Simulation summary

| Compound | Symmetry | System | Theory | Remark | Result |
|---|---|---|---|---|---|
| GeSi3O8 | P3221 | interstitial O | r2SCAN with HSE06 band edges | - | donor level (0/1+) above Ev 1.39 eV; donor level (0/1+) below Ec 5.58 eV; acceptor level (1−/0) above Ev 3.65 eV; acceptor level (1−/0) below Ec 3.32 eV; double acceptor level (2−/1−) above Ev 4.63 eV; double acceptor level (2−/1−) below Ec 2.34 eV |
| RbDyO2 | R-3m | Mn on Dy's site | r2SCAN with HSE06 band edges | 4f levels left out | acceptor level (1−/0) above Ev 2.93 eV; acceptor level (1−/0) below Ec 2.15 eV |
| rutile (TiO₂) | - | Fe_{Ti} | r2SCAN with HSE06 band edges | further charges may be stable | double acceptor level (2−/1−) above Ev 2.55 eV; double acceptor level (2−/1−) below Ec 0.83 eV |
| alpha-GaN | - | Nᵢ | DFT-HSE06 | - | acceptor level (1−/0) above Ev 2.60 eV; acceptor level (1−/0) below Ec 0.60 eV |
| WLa₆O₁₂ | #148 | V_{O}, 18f site at (0.04, 0.81, 0.4) | r2SCAN with HSE06 band edges | further charges may be stable | double donor level (1+/2+) above Ev 3.57 eV; double donor level (1+/2+) below Ec 1.00 eV |
| C₁₂H₁₀MgO₅S | #15 | N_{O}, 8f site at (0.02, 0.24, 0.97) | r2SCAN+rVV10 with HSE06 band edges | - | acceptor level (1−/0) above Ev 1.62 eV; acceptor level (1−/0) below Ec 2.56 eV |
| tetragonal YOF | - | Yᵢ | DD-RSH-CAM | - | triple donor level (2+/3+) above Ev 5.05 eV; triple donor level (2+/3+) below Ec 3.35 eV; double donor level (1+/2+) above Ev 5.65 eV; double donor level (1+/2+) below Ec 2.76 eV; donor level (0/1+) above Ev 6.98 eV; donor level (0/1+) below Ec 1.43 eV |
| HfZrO4 | Pc | Ga on Hf's site next to Sc on Hf's site, an ordered alloy | DFT-HSE06 | the host may rearrange around Ga_Hf–Sc_Hf(0) | transition level (2−/0) above Ev 1.29 eV; transition level (2−/0) below Ec 4.30 eV |
| AsP | #12 | Si_{P} | r2SCAN+rVV10 with HSE06 band edges | further charges may be stable | donor level (0/1+) above Ev 0.08 eV; donor level (0/1+) below Ec 0.19 eV |
| Ca₅Ge₃O₁₁ | #2 | Geᵢ | DFT-HSE06 | further charges may be stable | transition level (2+/4+) above Ev 1.74 eV; transition level (2+/4+) below Ec 3.45 eV; transition level (0/2+) above Ev 3.27 eV; transition level (0/2+) below Ec 1.92 eV |
| α-Si3N4 | P31c | Ga on Si's site, site 6c at 0.09 0.83 0.29 | r2SCAN with HSE06 band edges | further charges may be stable | acceptor level (1−/0) above Ev 1.14 eV; acceptor level (1−/0) below Ec 4.99 eV |
| α-Al2O3 | R-3c | C on Al's site next to Si on Al's site | PBE0 | C_Al–Si_Al(-3) has rearranged away from the named sites; the host may rearrange around C_Al–Si_Al(-3); C_Al–Si_Al(-4) can rearrange into a lower defect; C_Al–Si_Al(-4) has rearranged away from the named sites; the host may rearrange around C_Al–Si_Al(-4); C_Al–Si_Al(-4) may not be converged | transition level (4−/3−) above Ev 7.44 eV |
| Zn₂Cu₂Ca₃As₄ | #164 | Al_{Zn} | r2SCAN with HSE06 band edges | - | donor level (0/1+) above Ev 0.66 eV; donor level (0/1+) below Ec 0.01 eV |
| wurtzite ZnO | P63mc | N on O's site next to interstitial Li | DFT-r2SCAN | - | donor level (0/1+) above Ev 0.10 eV |
| Sn₂BeMgAs₄ | #82 | V_{Mg} | r2SCAN+rVV10 with HSE06 band edges | - | double donor level (1+/2+) above Ev 0.07 eV; double donor level (1+/2+) below Ec 1.20 eV; donor level (0/1+) above Ev 0.25 eV; donor level (0/1+) below Ec 1.01 eV; transition level (2−/0) above Ev 0.63 eV; transition level (2−/0) below Ec 0.64 eV |
| AlGaSr₂Se₅ | #36 | N_{Se}, 4a position with (x, y, z) = (0, 0.31, 0.29) | DD-RSH-CAM | - | acceptor level (1−/0) above Ev 1.37 eV; acceptor level (1−/0) below Ec 1.28 eV |
| Ba₃Bi₂P₄O₁₆ | #15 | Ba_{Bi} | DFT-HSE06 | further charges may be stable | acceptor level (1−/0) above Ev 0.69 eV; acceptor level (1−/0) below Ec 4.84 eV |
| CsTa₃O₁₂Se₂ | #164 | W_{Ta}, 2d (1/3, 2/3, z) with z = 0.3 | DD-RSH-CAM | further charges may be stable | donor level (0/1+) above Ev 4.31 eV; donor level (0/1+) below Ec 1.46 eV; transition level (2−/0) above Ev 4.62 eV; transition level (2−/0) below Ec 1.16 eV |
| CaSrP₂ | #189 | N_{P}, Wyckoff position 4h (1/3, 2/3, 0.31) | r2SCAN+rVV10 with HSE06 band edges | further charges may be stable | donor level (0/1+) above Ev 0.29 eV; donor level (0/1+) below Ec 0.85 eV |
| cubic perovskite ZrBaO₃ | - | F_{O} | r2SCAN with HSE06 band edges | further charges may be stable | donor level (0/1+) above Ev 4.69 eV; donor level (0/1+) below Ec 0.00 eV |
| HfCa₂O₄ | #55 | Nb_{Hf} | r2SCAN with HSE06 band edges | - | acceptor level (1−/0) above Ev 4.81 eV |
| rutile SnO₂ | - | Zn_{Sn}–Al_{Sn} pair | DFT-HSE06 | - | triple acceptor level (3−/2−) above Ev 2.17 eV; triple acceptor level (3−/2−) below Ec 0.67 eV |
| tetragonal PbTiO3 | P4mm | interstitial Pb | DFT-HSE06 | further charges may be stable | transition level (3+/4+) above Ev 1.12 eV; transition level (3+/4+) below Ec 2.00 eV; triple donor level (2+/3+) above Ev 1.37 eV; triple donor level (2+/3+) below Ec 1.76 eV |
| 2-MnP₄ | #2 | V_{Mn} | r2SCAN with HSE06 band edges | further charges may be stable | acceptor level (1−/0) above Ev 0.03 eV; acceptor level (1−/0) below Ec 1.50 eV; double acceptor level (2−/1−) above Ev 1.04 eV; double acceptor level (2−/1−) below Ec 0.49 eV |